1. trigonal MgCdHg4Te6 [P3m1], +1.5% (0001) biaxial strain, out-of-plane dimension fixed: PBEsol lowest Γ-point phonon frequency excluding acoustic modes (imaginary reported as negative) 15.19 cm-1
2. monoclinic SrPb2SnTe3S [Pm]: PET-MAD-S 1.6 (machine-learned potential) lowest Γ-point phonon frequency excluding acoustic modes (imaginary reported as negative) 27.92 cm-1
3. monoclinic Nb4CN3 [Pm]: PBEsol lowest Γ-point phonon frequency excluding acoustic modes (imaginary reported as negative) 129.2 cm-1, e-ph coupling constant 0.820, mean free path of electrons at room temperature 2.643 nm
4. CdCN2 [R-3m], +4.5% shear strain between [0001] and [11-20]: PET-OMat-S (machine-learned potential) lowest Γ-point phonon frequency excluding acoustic modes (imaginary reported as negative) 165.3 cm-1
5. 2H-silicon, +2% (11-20) biaxial strain, out-of-plane dimension fixed: PBEsol lowest Γ-point phonon frequency excluding acoustic modes (imaginary reported as negative) 102.8 cm-1
6. cubic CaZrO3 [Pm-3m]: PET-MAD-S 1.6 (machine-learned potential) lowest Γ-point phonon frequency excluding acoustic modes (imaginary reported as negative) -180.0 cm-1
7. tetragonal In2AlP2As [I-4m2], -0.8% (001) biaxial strain: PBEsol lowest Γ-point phonon frequency excluding acoustic modes (imaginary reported as negative) 52.94 cm-1, orientation-averaged phonon thermal conductivity at room temperature 18.34 W m-1 K-1, phonon thermal conductivity perpendicular to the c-axis at room temperature 21.09 W m-1 K-1, direction-averaged lattice contribution to the thermal conductivity at room temperature with every element isotopically pure 18.36 W m-1 K-1
8. cubic antiperovskite Ca3AuN, under uniaxial strain of +2.4% in the [001] direction: PBEsol lowest Γ-point phonon frequency excluding acoustic modes (imaginary reported as negative) 64.29 cm-1
9. trigonal ZrSnPtS6 [P3m1], applied [11-20]–[1-100] shear of +2.25%: r²SCAN+D3(BJ) lowest Γ-point phonon frequency excluding acoustic modes (imaginary reported as negative) 24.28 cm-1
10. LiNO3 [R-3c]: r2SCAN lowest Γ-point phonon frequency excluding acoustic modes (imaginary reported as negative) 137.9 cm-1
11. hexagonal Mn4GaC2As [P-6m2]: MACE-MPA-0 (machine-learned potential) lowest Γ-point phonon frequency excluding acoustic modes (imaginary reported as negative) 41.12 cm-1
12. orthorhombic RuPt2 [Immm]: r2SCAN lowest Γ-point phonon frequency excluding acoustic modes (imaginary reported as negative) 105.3 cm-1
13. cubic RbNa2As [Fm-3m]: SevenNet-l3i5 (machine-learned potential) lowest Γ-point phonon frequency excluding acoustic modes (imaginary reported as negative) 74.13 cm-1
14. orthorhombic Zr2I5Cl [Amm2]: PET-OMat-S+D3(BJ) (machine-learned potential) lowest Γ-point phonon frequency excluding acoustic modes (imaginary reported as negative) 39.99 cm-1
15. tetragonal BaGaAlSe4 [P4/nbm]: HSE06 lowest Γ-point phonon frequency excluding acoustic modes (imaginary reported as negative) 35.60 cm-1
16. orthorhombic MoZnB4 [Immm]: PBEsol lowest Γ-point phonon frequency excluding acoustic modes (imaginary reported as negative) 47.89 cm-1, e-ph coupling constant 0.561, mean free path of electrons at room temperature 4.736 nm
17. Ta2Co [I4/mcm], -1% biaxial strain in the (001) plane: HSE06 lowest Γ-point phonon frequency excluding acoustic modes (imaginary reported as negative) 90.26 cm-1
18. RbY2TlS4 [P-6m2]: PET-OMat-S (machine-learned potential) lowest Γ-point phonon frequency excluding acoustic modes (imaginary reported as negative) 37.79 cm-1, orientation-averaged phonon thermal conductivity at room temperature 1.640 W m-1 K-1, phonon thermal conductivity perpendicular to the c-axis at room temperature 2.216 W m-1 K-1, c-axis phonon thermal conductivity κph at room temperature 0.488 W m-1 K-1, direction-averaged lattice contribution to the thermal conductivity at room temperature with every element isotopically pure 1.647 W m-1 K-1
19. monoclinic WNb5 [C2/m]: r2SCAN lowest Γ-point phonon frequency excluding acoustic modes (imaginary reported as negative) 129.6 cm-1
20. rhombohedral SrBi2ZrO6 [R3], under 2 GPa: r2SCAN lowest Γ-point phonon frequency excluding acoustic modes (imaginary reported as negative) 77.53 cm-1, mean high-frequency relative permittivity 5.208, direction-averaged n(0) 2.282, double refraction (ne − no) -0.085
21. rhombohedral Li2CsAsI6 [R-3]: PBEsol lowest Γ-point phonon frequency excluding acoustic modes (imaginary reported as negative) 30.52 cm-1
22. orthorhombic CuBiTe [Pmn2_1]: PBEsol lowest Γ-point phonon frequency excluding acoustic modes (imaginary reported as negative) 43.14 cm-1
23. rhombohedral silver indium diselenide [R-3m], +1.5% (11-20) biaxial strain: r2SCAN lowest Γ-point phonon frequency excluding acoustic modes (imaginary reported as negative) 30.54 cm-1
24. Hf2TaSe2Te4 [P3m1]: rVV10 lowest Γ-point phonon frequency excluding acoustic modes (imaginary reported as negative) 18.17 cm-1